Computed values

Ba$_{2}$ZnSe$_{3}$ (space group Pnma, No. 62), temperature: 300, bands: hse06, carriers: holes, doping: 19 | AMSET (r²SCAN's bands fitted to HSE06's, with spin-orbit coupling) | Seebeck coefficient with 10¹⁹ holes per cm³ at 300 K by AMSET 264 μV/K